DFT results

compound & symmetry & system & method & result & measured \\
\hline
WSc$_{2}$N$_{4}$ & Pnma & - & DFT-r2SCAN & magnetic moment 0.00 μ_B/atom & - \\
AcK$_{2}$RbF$_{6}$ & C2/m & - & DFT-r2SCAN & theoretical minimum direct energy gap 6.16 eV; theoretical band-gap energy (incl. SOC) 5.98 eV & - \\
(110)-oriented MoCsO$_{3}$ surface & P2$_{1}$/m & slab thickness = 8.0 Å & DFT-r2SCAN & average distance from each atom to its closest neighbor 2.043 Å; distance between the top and bottom atomic planes of the slab 7.065 Å; min. internuclear distance 1.730 Å & - \\
NpZnMg$_{2}$O$_{6}$ & R3 & - & DFT-r2SCAN & m$_{e}$* (∥ ab) 3.4 mₑ; m$_{e}$*[001] 3.3 mₑ & - \\
Pt$_{4}$RhSc$_{5}$ & P4/mmm & - & DFT-r2SCAN & ratio of absorption cross-section to particle volume for a small sphere suspended in water at wavelengths of 400 to 700 nm 31 μm²/μm³; ratio of absorption cross-section to particle volume for a small sphere suspended in water at wavelengths of 700 to 1350 nm 5.3 μm²/μm³ & - \\
GaScBa$_{2}$S$_{5}$ & Cmc2$_{1}$ & - & DFT-HSE06 & electronic contribution to the dielectric constant 5.13; n 2.26; birefringence 0.105; sub-gap reflectivity R 0.150; α$_{e}$ 30.9 Å³ per formula unit & - \\
Pd$_{4}$MgSrSb$_{2}$ & R$\bar{3}$m & - & DFT-r2SCAN & Sr-4d N(E$_{F}$) per eV per Sr atom 0.29; Pd-4d N(E$_{F}$) per eV per Pd atom 0.30; Sb-5s N(E$_{F}$) per eV per Sb atom 0.048; Sb-5p N(E$_{F}$) per eV per Sb atom 0.62 & - \\
ScPt3Zn2 & P4/mmm & - & DFT-r2SCAN & imaginary dielectric function ε$_{2}$ (interband only) at 3 eV 10; imaginary dielectric function ε$_{2}$ (interband only) at 5 eV 9.4 & - \\
MoLuO$_{4}$Cl & P$\bar{1}$ & p-type transport & r²SCAN + spin-orbit coupling & absolute Seebeck coefficient S(T = 300 K) at doping level N = 1e+18 cm⁻³ 715 μV/K; absolute Seebeck coefficient S(T = 300 K) at doping level N = 1e+19 cm⁻³ 516 μV/K; absolute Seebeck coefficient S(T = 300 K) at doping level N = 1e+20 cm⁻³ 318 μV/K; absolute Seebeck coefficient S(T = 300 K) at doping level N = 1e+21 cm⁻³ 115 μV/K & - \\
LaCoO3 & C2/c & - & DFT-HSE06 & magnetic moment 0.40 μ_B/atom & LaCoO3 (perovskite, pseudocubic): saturation moment per atom 0.7 μB (10 K, per Co, at 25 kOe in plane; epitaxial film, tensile-strained on SrTiO3/Si(100), SQUID magnetometry) \\
K$_{2}$GeTe$_{3}$O$_{12}$ & R$\bar{3}$m & - & DFT-r2SCAN & absolute value of the nuclear quadrupole coupling constant of germanium 2.78 MHz; highest NQR transition frequency for Ge 0.464 MHz; main component V$_{zz}$ of the EFG tensor at Te -16.4 ×10²¹ V/m²; quadrupole asymmetry parameter for tellurium 0.18 & - \\
body-centered cubic W(110) on a CuAl(11$\bar{2}$) substrate & - & - & r²SCAN+rVV10 & separation work 4.11 J/m²; closest atomic contact across the interface 2.51 Å; contact potential difference Φ(W) − Φ(CuAl) 0.74 eV & - \\
chalcopyrite GaAgS$_{2}$ & - & V$_\text{Ga}^{0}$ defect, μ_Ga at the Ga-rich limit & DFT-r2SCAN & unrelaxed defect formation energy 5.38 eV; change in total magnetization 1 μ_B & - \\
Li3Cu2Zn4 & P-3m1 & (01-12) surface & DFT-r2SCAN & work function 3.52 eV & - \\
Al$_{2}$Ag$_{2}$La & P4/nmm & - & DFT-r2SCAN & modulus of rigidity 34.1 GPa; E-modulus 89.9 GPa; Poisson's ratio 0.32; mass density 6.36 g cm⁻³; bulk modulus (K) 82.7 GPa; universal anisotropy index A^U 0.58 & - \\
Ni$_{2}$Si(001) on a LaBi(100) substrate & - & - & r²SCAN+rVV10 & separation work 1.77 J/m²; closest atomic contact across the interface 2.60 Å; contact potential difference Φ(Ni$_{2}$Si) − Φ(LaBi) 0.80 eV & - \\